DFT results

orthorhombic La₃Ru₂In₂ (#62) by r²SCAN -> energy above hull (E_hull) 3 meV/atom, cohesive energy 4.67 eV per atom, DOS at EF 0.52 per eV per atom, bare electronic specific heat coefficient γ 8.54 mJ/(mol K²), crystal density 8.08 g/cm³
BaLa2Ta2N6 (I4/mmm) by r²SCAN -> energy above hull (E_hull) 25 meV/atom, cohesive energy 6.45 eV per atom, DOS at EF 0.04 per eV per atom, bare electronic specific heat coefficient γ 1.0 mJ/(mol K²), crystal density 8.05 g/cm³, formation energy per atom including spin-orbit coupling -1.488 eV per atom
tetragonal Ti₃VZn₂ (#123) by r²SCAN -> energy above hull (E_hull) 3 meV/atom, cohesive energy 3.79 eV per atom, DOS at EF 0.56 per eV per atom, bare electronic specific heat coefficient γ 7.86 mJ/(mol K²), crystal density 5.78 g/cm³
monoclinic Ag₂CuPuO₆ (#12) by r²SCAN -> energy above hull (E_hull) 77 meV/atom, cohesive energy 4.23 eV per atom, DOS at EF 0.24 per eV per atom, bare electronic specific heat coefficient γ 5.5 mJ/(mol K²), crystal density 7.85 g/cm³, formation energy per atom including spin-orbit coupling -1.290 eV per atom
tetragonal Ca₂InSn₂ (#127) by r²SCAN -> energy above hull (E_hull) 54 meV/atom, cohesive energy 3.21 eV per atom, DOS at EF 0.44 per eV per atom, bare electronic specific heat coefficient γ 5.15 mJ/(mol K²), crystal density 5.01 g/cm³, formation energy per atom including spin-orbit coupling -0.590 eV per atom
Rb3K2TeO6 (C2/m) by r²SCAN -> energy above hull (E_hull) 69 meV/atom, cohesive energy 3.39 eV per atom, DOS at EF 0.81 per eV per atom, bare electronic specific heat coefficient γ 22.8 mJ/(mol K²), crystal density 4.14 g/cm³, formation energy per atom including spin-orbit coupling -1.445 eV per atom
tetragonal PtAg₅Au₄ (#123) by r²SCAN -> energy above hull (E_hull) 16 meV/atom, cohesive energy 3.44 eV per atom, DOS at EF 0.28 per eV per atom, bare electronic specific heat coefficient γ 6.6 mJ/(mol K²), crystal density 14.78 g/cm³, formation energy per atom including spin-orbit coupling -0.058 eV per atom
tetragonal Ba₂Au₄AlSn₃ (#115) by r²SCAN -> energy above hull (E_hull) 33 meV/atom, cohesive energy 3.75 eV per atom, DOS at EF 0.41 per eV per atom, bare electronic specific heat coefficient γ 9.7 mJ/(mol K²), crystal density 9.47 g/cm³, formation energy per atom including spin-orbit coupling -0.650 eV per atom
monoclinic Cs₃Fe₂I₈ (#12) by r2SCAN+U+rVV10 -> energy above hull (E_hull) 52 meV/atom, DOS at EF 0.20 per eV per atom, bare electronic specific heat coefficient γ 6.1 mJ/(mol K²), crystal density 4.25 g/cm³, formation energy per atom including spin-orbit coupling -0.994 eV per atom
ScMg8Pd6 (R-3) by r²SCAN -> energy above hull (E_hull) 69 meV/atom, cohesive energy 3.39 eV per atom, DOS at EF 0.37 per eV per atom, bare electronic specific heat coefficient γ 13.2 mJ/(mol K²), crystal density 5.14 g/cm³
tetragonal ZrTiSi (#139) by r²SCAN -> energy above hull (E_hull) 14 meV/atom, cohesive energy 5.84 eV per atom, DOS at EF 0.51 per eV per atom, bare electronic specific heat coefficient γ 3.57 mJ/(mol K²), crystal density 5.22 g/cm³
orthorhombic Ti₃FeN (#63) by r²SCAN -> energy above hull (E_hull) 84 meV/atom, cohesive energy 5.58 eV per atom, DOS at EF 0.46 per eV per atom, bare electronic specific heat coefficient γ 5.45 mJ/(mol K²), crystal density 5.61 g/cm³
La6Bi2AsSe3 (C2/m) by r2SCAN+rVV10 -> energy above hull (E_hull) 33 meV/atom, cohesive energy 5.34 eV per atom, DOS at EF 0.41 per eV per atom, bare electronic specific heat coefficient γ 11.5 mJ/(mol K²), crystal density 6.97 g/cm³, formation energy per atom including spin-orbit coupling -1.864 eV per atom
tetragonal CrMnFe₂N (#123) by r²SCAN -> energy above hull (E_hull) 206 meV/atom, cohesive energy 4.31 eV per atom, DOS at EF 0.95 per eV per atom, bare electronic specific heat coefficient γ 11.20 mJ/(mol K²), crystal density 6.72 g/cm³
ZrNi12 (I4/mmm) by r²SCAN -> energy above hull (E_hull) 62 meV/atom, cohesive energy 4.81 eV per atom, DOS at EF 1.22 per eV per atom, bare electronic specific heat coefficient γ 37.4 mJ/(mol K²), crystal density 8.87 g/cm³
tetragonal Zr₄CoPd (#124) by r²SCAN -> energy above hull (E_hull) 19 meV/atom, cohesive energy 5.60 eV per atom, DOS at EF 1.07 per eV per atom, bare electronic specific heat coefficient γ 15.18 mJ/(mol K²), crystal density 7.64 g/cm³
Mg3CuAl3Si2 (P-62m) by r²SCAN -> energy above hull (E_hull) 36 meV/atom, cohesive energy 3.37 eV per atom, DOS at EF 0.29 per eV per atom, bare electronic specific heat coefficient γ 6.21 mJ/(mol K²), crystal density 3.00 g/cm³
hexagonal TiCuSi (#189) by r²SCAN -> energy above hull (E_hull) 25 meV/atom, cohesive energy 4.96 eV per atom, DOS at EF 0.26 per eV per atom, bare electronic specific heat coefficient γ 1.83 mJ/(mol K²), crystal density 5.65 g/cm³
orthorhombic CaPd₃Ga₅ (#63) by r²SCAN -> energy above hull (E_hull) 108 meV/atom, cohesive energy 3.72 eV per atom, DOS at EF 0.29 per eV per atom, bare electronic specific heat coefficient γ 6.12 mJ/(mol K²), crystal density 7.15 g/cm³
CaPtN (P42/mmc) by r²SCAN -> energy above hull (E_hull) 0.0 meV/atom, cohesive energy 5.03 eV per atom, DOS at EF 0.29 per eV per atom, bare electronic specific heat coefficient γ 2.07 mJ/(mol K²), crystal density 8.21 g/cm³, formation energy per atom including spin-orbit coupling -0.828 eV per atom
tetragonal Ba₂Au₅Ga (#107) by r²SCAN -> energy above hull (E_hull) 84 meV/atom, cohesive energy 3.62 eV per atom, DOS at EF 0.38 per eV per atom, bare electronic specific heat coefficient γ 7.28 mJ/(mol K²), crystal density 10.19 g/cm³, formation energy per atom including spin-orbit coupling -0.604 eV per atom
orthorhombic Sr₃Ag₂O₅ (#71) by r²SCAN -> energy above hull (E_hull) 5 meV/atom, cohesive energy 4.46 eV per atom, DOS at EF 0.20 per eV per atom, bare electronic specific heat coefficient γ 4.7 mJ/(mol K²), crystal density 6.05 g/cm³
hexagonal Hf₆NiSi₂ (#189) by r²SCAN -> energy above hull (E_hull) 68 meV/atom, cohesive energy 6.37 eV per atom, DOS at EF 0.70 per eV per atom, bare electronic specific heat coefficient γ 14.76 mJ/(mol K²), crystal density 11.81 g/cm³, formation energy per atom including spin-orbit coupling -0.575 eV per atom
cubic HfVFe₄ (#216) by r²SCAN -> energy above hull (E_hull) 83 meV/atom, cohesive energy 5.06 eV per atom, DOS at EF 0.83 per eV per atom, bare electronic specific heat coefficient γ 11.76 mJ/(mol K²), crystal density 9.19 g/cm³, formation energy per atom including spin-orbit coupling -0.111 eV per atom
Sr2CaAg2Al7 (R-3m) by r²SCAN -> energy above hull (E_hull) 38 meV/atom, cohesive energy 3.33 eV per atom, DOS at EF 0.42 per eV per atom, bare electronic specific heat coefficient γ 11.8 mJ/(mol K²), crystal density 4.01 g/cm³
YNbCo4B4 (P4/mmm) by r²SCAN -> energy above hull (E_hull) 42 meV/atom, cohesive energy 5.89 eV per atom, DOS at EF 0.59 per eV per atom, bare electronic specific heat coefficient γ 14.0 mJ/(mol K²), crystal density 7.21 g/cm³
orthorhombic Ta₄VFe₃ (#47) by r²SCAN -> energy above hull (E_hull) 79 meV/atom, cohesive energy 6.34 eV per atom, DOS at EF 0.84 per eV per atom, bare electronic specific heat coefficient γ 15.84 mJ/(mol K²), crystal density 13.4 g/cm³, formation energy per atom including spin-orbit coupling -0.041 eV per atom
monoclinic Y₆Bi₂TeSe₃ (#12) by r2SCAN+rVV10 -> energy above hull (E_hull) 32 meV/atom, cohesive energy 5.13 eV per atom, DOS at EF 0.36 per eV per atom, bare electronic specific heat coefficient γ 10.2 mJ/(mol K²), crystal density 6.77 g/cm³, formation energy per atom including spin-orbit coupling -1.638 eV per atom
monoclinic Au₅Sb (#12) by r²SCAN -> energy above hull (E_hull) 102 meV/atom, cohesive energy 3.19 eV per atom, DOS at EF 0.36 per eV per atom, bare electronic specific heat coefficient γ 5.16 mJ/(mol K²), crystal density 16.33 g/cm³, formation energy per atom including spin-orbit coupling 0.099 eV per atom
tetragonal YAg₂Ge₂ (#139) by r²SCAN -> energy above hull (E_hull) 40 meV/atom, cohesive energy 3.92 eV per atom, DOS at EF 0.20 per eV per atom, bare electronic specific heat coefficient γ 2.30 mJ/(mol K²), crystal density 7.62 g/cm³
monoclinic CuTeSe₂ (#8) by r2SCAN+rVV10 -> energy above hull (E_hull) 96 meV/atom, cohesive energy 3.02 eV per atom, DOS at EF 0.28 per eV per atom, bare electronic specific heat coefficient γ 2.64 mJ/(mol K²), crystal density 5.76 g/cm³, formation energy per atom including spin-orbit coupling -0.014 eV per atom
orthorhombic SrPd₅In₇ (#44) by r²SCAN -> energy above hull (E_hull) 64 meV/atom, cohesive energy 3.55 eV per atom, DOS at EF 0.44 per eV per atom, bare electronic specific heat coefficient γ 13.5 mJ/(mol K²), crystal density 8.99 g/cm³